DFT results

Crystal & Symmetry & Functional & Cell volume [Å³] & Number of formula units Z \\
\hline
AlB5N6 & P-62m & rev-vdW-DF2 & 114.2 & 1 \\